compound; symmetry; case; theory; remark; result
Ta(110) coating on Sr-terminated SrHfO3(010) (orthorhombic perovskite type); -; -; r2SCAN+rVV10; -; interfacial separation 2.46 Å
Y2SiS5; P21/c; -; r2SCAN; -; "B/G 2.15; longitudinal acoustic velocity 5.58 km s⁻¹; transverse wave speed cT 2.99 km s⁻¹; average acoustic velocity 3.34 km s⁻¹; Debye temperature θD 360 K; κL,min 0.84 W m⁻¹ K⁻¹"
stannite-type Cu2CdGeTe4; -; Au on the Cu site, with 25% gold; HSE06; -; calculated HOMO-LUMO energy gap ΔEHL 0.462 eV
Cm4TiO4Se4; C2/m; -; r2SCAN; -; "per-atom curium 6d orbital population (occupied states) 1.4; occupied Cm 6d band center relative to the VBM -3.40 eV; per-atom curium 5f orbital population (occupied states) 7.1; occupied Cm 5f band center relative to the VBM -2.10 eV; Ti 3d orbital occupancy per atom 2.2; occupied Ti 3d band centre relative to the VBM -3.33 eV"
SrTi2Nb2O6; No. 123; -; r2SCAN; -; bulk modulus B0 196 GPa
orthorhombic Nb3B4(001)/orthorhombic SiS2(110) Schottky contact, coincidence cell 2; -; -; r2SCAN+rVV10 with HSE06 band edges; this method failed a lab check: a barrier's change between two metals on one substrate; "φBn 1.34 eV; φBp 2.53 eV"
reidite (ZrSiO4); No. 88; -; HSE06; -; median optical transition energy 11.30 eV
La6IrTe5; C2/m; -; r2SCAN+rVV10; -; "closest La–Ir contact distance 2.91 Å; closest La–Te contact distance 3.23 Å"